Computed values

Formula, Space group, System, Functional, Remark, Result
Ca1 S2 Sc1, R3̄m, -, HSE06, -, D(E) averaged from about 0.2 eV below to about 0.2 eV above EF 0.345 states/eV per atom; mean magnitude of the group velocity on the Fermi surface 6.020 10⁵ m/s
Cd1 Ge1 Zn1, Cmcm, -, AM05, doubtful: the cell's symmetry or starting geometry may have kept it from a lower structure, D(E) averaged from about 0.2 eV below to about 0.2 eV above EF 0.360 states/eV per atom
Ir1 Nb2 Ru5, Amm2, lattice fixed to that of V₂Ru₅Ir, HSEsol, -, D(E) averaged from about 0.2 eV below to about 0.2 eV above EF 0.737 states/eV per atom
MgPtNiIn, F-43m, +1% uniaxial strain along [111], PBEsol+SOC, -, D(E) averaged from about 0.2 eV below to about 0.2 eV above EF 0.519 states/eV per atom; mean magnitude of the group velocity on the Fermi surface 6.456 10⁵ m/s